Calculated properties

[r²SCAN + SOC] lithium niobium oxide Li3NbO4 [P2/c], electrons: Seebeck coefficient at 300 K (doping 1e+18 per cm³) = -618 μV/K, Seebeck coefficient at 300 K (doping 1e+19 per cm³) = -421 μV/K, Seebeck coefficient at 300 K (doping 1e+20 per cm³) = -240 μV/K, Seebeck coefficient at 300 K (doping 1e+21 per cm³) = -116 μV/K
[HSE06 + SOC] barium hafnium oxide Ba2Hf3O8 [C2/m], holes: Seebeck coefficient at 300 K (doping 1e+18 per cm³) = 761 μV/K, Seebeck coefficient at 300 K (doping 1e+19 per cm³) = 563 μV/K, Seebeck coefficient at 300 K (doping 1e+20 per cm³) = 365 μV/K, Seebeck coefficient at 300 K (doping 1e+21 per cm³) = 172 μV/K
[HSE06 + SOC] yttrium copper scandium telluride YCu2ScTe4 [P2/m], holes: Seebeck coefficient at 300 K (doping 1e+18 per cm³) = 349 μV/K, Seebeck coefficient at 300 K (doping 1e+19 per cm³) = 171 μV/K, Seebeck coefficient at 300 K (doping 1e+20 per cm³) = 71 μV/K
[HSE06 + SOC] beta-BaCu2S2, electrons: Seebeck coefficient at 300 K (doping 1e+18 per cm³) = -420 μV/K, Seebeck coefficient at 300 K (doping 1e+19 per cm³) = -230 μV/K, Seebeck coefficient at 300 K (doping 1e+20 per cm³) = -89 μV/K
[HSE06 + SOC] thorium iron phosphide ThFe4P12 [Im-3], holes: Seebeck coefficient at 300 K (doping 1e+18 per cm³) = 325 μV/K, Seebeck coefficient at 300 K (doping 1e+19 per cm³) = 145 μV/K, Seebeck coefficient at 300 K (doping 1e+20 per cm³) = 42 μV/K
[HSE06 + SOC] K2NiF4-type Ca2SiO4 [I4/mmm], electrons: Seebeck coefficient at 300 K (doping 1e+18 per cm³) = -429 μV/K, Seebeck coefficient at 300 K (doping 1e+19 per cm³) = -236 μV/K, Seebeck coefficient at 300 K (doping 1e+20 per cm³) = -81 μV/K
[HSE06 + SOC] Ag6ClF3Mo2O7 [P3m1], holes: Seebeck coefficient at 300 K (doping 1e+18 per cm³) = 644 μV/K, Seebeck coefficient at 300 K (doping 1e+19 per cm³) = 446 μV/K, Seebeck coefficient at 300 K (doping 1e+20 per cm³) = 254 μV/K, Seebeck coefficient at 300 K (doping 1e+21 per cm³) = 79 μV/K
[r²SCAN + SOC] As4IKO6 [P6/mmm], electrons: Seebeck coefficient at 300 K (doping 1e+18 per cm³) = -507 μV/K, Seebeck coefficient at 300 K (doping 1e+19 per cm³) = -314 μV/K, Seebeck coefficient at 300 K (doping 1e+20 per cm³) = -148 μV/K, Seebeck coefficient at 300 K (doping 1e+21 per cm³) = -47 μV/K